Computed values

BiAsO3 (#11)
functional: r2SCAN shifted to the HSE06 gap+SOC
computed absorption edge offset above E_g: 1.11 eV
direct absorption onset at α = 10 μm⁻¹: 3.74 eV
coefficient of direct absorption for 589 nm light: 0.00 per μm
η_max of an ideal 0.5 μm thick solar cell (direct transitions only): 1.0 %

Ba2CuFe2F14 (#15)
functional: r2SCAN+U
average Bader volume of Ba: 24.0 Å³
average Bader volume of Cu: 7.2 Å³
average Bader volume of Fe: 6.8 Å³
average Bader volume of F: 14.1 Å³